Computed values

formula & space group & case & experiment & functional & remark & electron effective mass m* [mₑ] \\
\hline
ScLa$_3$O$_6$ & Cmc2$_1$ & - & - & r²SCAN & - & 1.40 \\
Na7H5O & Cmcm & - & - & r²SCAN & - & 0.78 \\
Cu$_3$K$_2$CsP$_2$ & R-3m & - & - & r2SCAN+rVV10 & - & 0.40 \\
Sr$_2$TiO$_9$As$_2$ & Cc & - & - & r²SCAN & - & 4.50 \\
Ga5AlB2N8 & P3m1 & at 3 GPa & - & HSE & - & 0.34 \\
Bi$_2$Sr$_4$O & P2$_1$/m & - & - & r2SCAN+rVV10 & - & 0.13 \\
NaHS & Pmc2$_1$ & - & - & PBEsol+D3(BJ) & - & 0.42 \\
Cs2SrSnGeTe4 & Cm & on the lattice of Cs2SrSnGeSe4 & - & AM05 & - & 0.28 \\
K$_3$I$_2$Br & P-3m1 & - & - & r2SCAN+rVV10 & - & 0.37 \\
CuCaGe$_2$O$_6$ & C2/c & - & - & r²SCAN & - & 6.30 \\
Fr2Na3I5 & C2/m & - & - & HISS & - & 0.30 \\
Ag$_3$AsO$_4$ & R3c & - & - & r²SCAN & - & 0.43 \\
PuMnTlSe$_3$ & Cmcm & - & - & r2SCAN+rVV10 & - & 9.30 \\
Ga5NAs4 & I-4 & - & - & r²SCAN & - & 0.06 \\
(H$_3$O)$_4$(SO$_4$)$_2$·9H$_2$O & Cm & - & - & r2SCAN+rVV10 & - & 0.55 \\
AgNaSe & F-43m & - & - & r²SCAN & - & 0.08 \\
TmPm$_2$Na$_3$Se$_6$ & C2/m & - & - & r2SCAN+rVV10 & - & 0.50 \\
TbAg(C2O4)(SO4)·H2O & C2/m & - & - & r2SCAN+rVV10 & - & 9.90 \\
ScYGe$_2$O$_7$ & C2 & - & - & r²SCAN & - & 0.48 \\
LaHBrCl & R3m & - & - & r2SCAN+rVV10 & - & 5.30 \\
Ca$_3$Sr$_5$N$_4$Se & Cm & - & - & GGA-PBEsol & doubtful: the gap is so narrow that the bands may be inverted & 1.16 \\
Mg$_2$GeSiAs$_4$ & I-4 & - & - & DFT-LDA & doubtful & 0.10 \\
Na$_2$RbCsS$_2$ & P4mm & - & - & AM05 & - & 0.28 \\
SrSi2O5 & Cmce & - & - & r²SCAN & - & 0.45 \\
Tb2CuGe4O12 & P-1, #2 & - & - & r²SCAN & - & 29.00 \\
Cd2Ge3O8 & C2/m & -1.2% uniaxial strain along [100] & - & GGA-PBEsol & - & 0.24 \\
Zn$_2$CdMgO$_4$ & R3m & - & - & GGA-PBEsol & - & 0.15 \\
MnS$_2$ & P-3m1 & - & - & r2SCAN+rVV10 & - & 1.10 \\
AuK$_6$H$_2$F$_3$ & C2/m & - & - & r²SCAN & - & 0.61 \\
2H-MoS$_2$ & P6$_3$/mmc & - & MoS2 (P63/mmc): electron mass 0.85 m_e (approximate, electron-doped surface layer, density of order 1e13 cm-2, ARPES) & r2SCAN+rVV10 & - & 0.68 \\
InSc$_4$YN$_6$ & Pm & - & - & r²SCAN & - & 0.31 \\
C$_4$H$_{16}$Cl$_4$N$_2$O$_2$Pd & P2$_1$/c & - & - & r2SCAN+rVV10 & - & 48.00 \\